Calculated properties

Within HSEsol, CuGaTeS (space group Cc, #9) is found to have a ΔE_f of -0.54 eV/atom.
Y2Ni4AsP3 (space group P-4m2) was studied in r2SCAN, where its ΔE_f equals -0.99 eV/atom.